{"formula": "HLaO", "sg": "R-3m", "xc": "r2SCAN", "volume of the conventional unit cell (hexagonal axes, Z = 6) [Å³]": 282.0, "volume per atom [Å³]": 15.67}
{"formula": "Ti5MoAl2C4", "sg": "P3m1", "xc": "r2SCAN+SOC", "conventional cell volume [Å³]": 150.1, "number of atoms in the cell": 12, "volume per atom [Å³]": 12.51}
{"formula": "Cu2Pt", "sg": "Fm-3m", "xc": "PBE", "unit cell volume (12 atoms) [Å³]": 198.8, "volume per atom [Å³]": 16.57}
{"formula": "NiPt3Si4", "sg": "Pmc21", "xc": "MACE-MPA-0 (machine-learned potential)", "unit cell volume [Å³]": 232.2, "number of atoms in the cell": 16}
{"formula": "KBiTi2O6", "sg": "P4mm", "xc": "r2SCAN+rVV10", "unit cell volume (Z = 1) [Å³]": 123.8, "volume per atom [Å³]": 12.38}
{"formula": "AlNb", "sg": "I41/amd", "xc": "CHGNet 0.3.0 (machine-learned potential)", "unit cell volume (8 atoms) [Å³]": 135.4, "volume per atom [Å³]": 16.93}
{"formula": "BaI6Th", "sg": "R-3", "xc": "r2SCAN", "unit cell volume (hexagonal axes) [Å³]": 1211, "number of atoms in the cell": 24}
{"formula": "BaSrAl4O4Se4", "sg": "C222", "xc": "r2SCAN", "volume of the unit cell [Å³]": 638.4, "number of formula units Z": 2}
{"formula": "Sr12Au6In", "sg": "Im-3", "xc": "r2SCAN", "unit-cell volume (38 atoms) [Å³]": 1381, "volume per atom [Å³]": 36.33}
{"formula": "CdHgMn2", "sg": "Fm-3m", "xc": "PET-OMat-S (machine-learned potential)", "volume of the conventional unit cell [Å³]": 291.2, "number of formula units Z": 4}
{"formula": "HfTi3", "sg": "Imm2", "xc": "r2SCAN", "cell volume [Å³]": 149.0, "number of atoms in the cell": 8}
{"formula": "Ba7Ru8O32", "sg": "P1", "xc": "r2SCAN", "cell volume V (47 atoms) [Å³]": 826.7}
{"formula": "Cd2SSe", "sg": "I-42d", "xc": "HSE06", "cell volume [Å³]": 434.8, "number of formula units Z": 4}
{"formula": "MgTe9", "sg": "C2", "xc": "r2SCAN+rVV10", "unit cell volume [Å³]": 1971, "number of atoms in the cell": 60}
{"formula": "Sc2SeO5", "sg": "Aem2", "xc": "r2SCAN+D3(BJ)", "cell volume V (Z = 8) [Å³]": 783.7}
{"formula": "Ag2Ta2Se5S", "sg": "Cm", "xc": "r2SCAN", "unit cell volume [Å³]": 419.9, "number of formula units Z": 2}
{"formula": "Ag4WO4", "sg": "I4/mmm", "xc": "LDA", "unit cell volume (18 atoms) [Å³]": 239.0}
{"formula": "Cu2Au4Al3", "sg": "C2/c", "xc": "r2SCAN", "unit-cell volume [Å³]": 561.6, "number of atoms in the cell": 36, "volume per atom [Å³]": 15.60}
{"formula": "B2Ru2Tb", "sg": "I4/mmm", "xc": "HSE12", "cell volume V (10 atoms) [Å³]": 148.0}
{"formula": "As2Fr4Zn", "sg": "R-3m", "xc": "PBEsol", "unit cell volume (hexagonal axes, 21 atoms) [Å³]": 953.1}
{"formula": "Cd2HgMgTe4", "sg": "Cm", "xc": "HSE06", "conventional cell volume [Å³]": 558.7, "number of formula units Z": 2, "volume per atom [Å³]": 34.92}
{"formula": "LiMgZr2", "sg": "R-3", "xc": "r2SCAN+rVV10", "cell volume (hexagonal axes) [Å³]": 773.6, "number of formula units Z": 9}
{"formula": "AgAu2", "sg": "P63/mmc", "xc": "PBEsol", "cell volume V [Å³]": 102.8, "number of atoms in the cell": 6}
{"formula": "Br5CuNa4", "sg": "R3m", "xc": "PET-MAD-S 1.6 (machine-learned potential)", "unit cell volume (hexagonal axes) [Å³]": 944.4, "number of formula units Z": 3, "volume per atom [Å³]": 31.48}